Crystal	Symmetry	Method	Result
AgF4LiO4V2	P2/c, No. 13	r2SCAN	E_hull 0.0 meV atom⁻¹; cohesive energy 4.95 eV per atom; density 4.33 g/cc
ClH2I3La2	P3m1, No. 156	r2SCAN+rVV10	E_hull 3 meV atom⁻¹; cohesive energy 4.02 eV per atom; density 5.16 g/cc; ΔEf with SOC -1.666 eV per atom
Ag(C4H4N2)(NO2)	C2/c	r2SCAN+rVV10	E_hull 469 meV atom⁻¹; cohesive energy 4.56 eV per atom; density 2.72 g/cc
RbFeMo2O8	P-3m1	r2SCAN+U	E_hull 0.0 meV atom⁻¹; density 3.63 g/cc
HgO4Rb2Te	I-4, No. 82	r2SCAN+rVV10	E_hull 154 meV atom⁻¹; cohesive energy 3.26 eV per atom; density 4.77 g/cc; ΔEf with SOC -1.204 eV per atom
Ba2P3	P2_1/c, No. 14	r2SCAN+rVV10	E_hull 34 meV atom⁻¹; cohesive energy 4.12 eV per atom; density 4.34 g/cc
CoGaO3	R-3, No. 148	r2SCAN+U	E_hull 48 meV atom⁻¹; density 6.45 g/cc
FeO14P4V	P1, No. 1	r2SCAN+U	E_hull 27 meV atom⁻¹; density 2.95 g/cc
F2LaS2Y	P4mm, No. 99	r2SCAN	E_hull 32 meV atom⁻¹; cohesive energy 5.99 eV per atom; density 5.16 g/cc
LiSrSeBr	R-3m	r2SCAN+rVV10	E_hull 60 meV atom⁻¹; cohesive energy 3.94 eV per atom; density 3.78 g/cc
HK6Na15Tl18	Pm-3, No. 200	r2SCAN	E_hull 33 meV atom⁻¹; cohesive energy 1.69 eV per atom; density 5.83 g/cc; ΔEf with SOC -0.201 eV per atom
KO4PaRb2	P2/m, No. 10	r2SCAN	E_hull 23 meV atom⁻¹; cohesive energy 5.13 eV per atom; density 5.40 g/cc; ΔEf with SOC -2.634 eV per atom